DFT results

We ran DFT (r2SCAN) on L21 Co$_{2}$VSi and found that its cell volume is 178.6 Å³ and its number of formula units Z is 4.

We ran r2SCAN+rVV10 on RbTlS (P4/nmm, No. 129) and found that its cell volume is 190.4 Å³ and its number of formula units Z is 2.

When calcite-type CdCO$_{3}$ is calculated with PBE+D3, the cell volume (hexagonal axes) is 351.9 Å³, the number of formula units Z is 6 and the volume per atom is 11.73 Å³.

We ran r2SCAN+D3(BJ) on InAlP$_{2}$ (F$\bar{4}$3m, No. 216) and found that its cell volume is 1455 Å³, its number of formula units Z is 16 and its volume per atom is 22.74 Å³.

When Ta6Al7 (R-3m) is calculated with DFT (r2SCAN), the cell volume (hexagonal axes) is 626.3 Å³ and the number of formula units Z is 3.

We ran PET-OMat-S (machine-learned potential) on Ti$_{2}$Co$_{3}$Ir (R$\bar{3}$m, No. 166) and found that its cell volume (hexagonal axes, Z = 3) is 237.2 Å³.

When Cd2SiO4 (Pbam) is calculated with SevenNet-l3i5 (machine-learned potential), the cell volume is 158.0 Å³ and the number of formula units Z is 2.

We ran DFT-PBEsol on CsRbSSb₂Te₃ (P1, No. 1) and found that its cell volume is 320.7 Å³ and its number of formula units Z is 1.

We ran DFT-PBEsol on GeSi$_{3}$ (Pmn2$_{1}$, No. 31) and found that its cell volume is 165.1 Å³ and its number of formula units Z is 2.

We ran PET-OMAD-S (machine-learned potential) on CdGePAs (Cc) and found that its cell volume (Z = 4) is 375.7 Å³.

We ran DFT (r2SCAN) on cubic BP and found that its cell volume is 93.08 Å³ and its number of atoms in the cell is 8.

When CuAgZnIn (F$\bar{4}$3m, No. 216) is calculated with hybrid DFT (HSE06), the cell volume (Z = 4) is 265.5 Å³.

When NaBiSiO$_{5}$ (Pnma, No. 62) is calculated with DFT (r2SCAN), the cell volume is 420.5 Å³, the number of atoms in the cell is 32 and the volume per atom is 13.14 Å³.

When Sc$_{2}$GaF$_{9}$ (P$\bar{3}$m1, No. 164) is calculated with DFT (r2SCAN) (remark: doubtful: two programs disagree under PBEsol), the cell volume is 185.0 Å³ and the number of formula units Z is 1.

We ran HSE12s on Na$_{2}$Ag$_{2}$Al (Immm, No. 71) and found that its cell volume (10 atoms) is 240.2 Å³.

We ran DFT (r2SCAN) on Hf4Fe3Al16 (P4/mmm) and found that its cell volume is 367.1 Å³ and its number of formula units Z is 1.

When GeSnO$_{4}$ (P2$_{1}$/m, No. 11) is calculated with DFT-PBEsol, the cell volume (12 atoms) is 145.8 Å³ and the volume per atom is 12.15 Å³.

We ran r2SCAN+rVV10 on Cs$_{2}$NiGeCl$_{6}$ (Fm$\bar{3}$m, No. 225) and found that its cell volume is 1036 Å³ and its number of atoms in the cell is 40.

We ran r2SCAN+rVV10 on V$_{2}$ReTc (Fm$\bar{3}$m, No. 225) and found that its cell volume is 217.6 Å³, its number of formula units Z is 4 and its volume per atom is 13.60 Å³.

When AgBiW2O8 (I-4) is calculated with DFT (r2SCAN), the cell volume (24 atoms) is 323.5 Å³.

When Mg2ZnS2Te (Cmc21) is calculated with DFT (r2SCAN), the cell volume is 591.9 Å³ and the number of atoms in the cell is 24.

We ran PET-OMat-S (machine-learned potential) on Y$_{2}$FeC$_{2}$ (C2/m, No. 12) and found that its cell volume (20 atoms) is 311.8 Å³.

We ran DFT-PBE on Al$_{8}$P$_{7}$As (Pmm2, No. 25) and found that its cell volume is 338.8 Å³ and its number of formula units Z is 1.

When CsSr$_{2}$F$_{5}$ (I4/mmm, No. 139) is calculated with DFT (r2SCAN), the cell volume (Z = 2) is 317.8 Å³.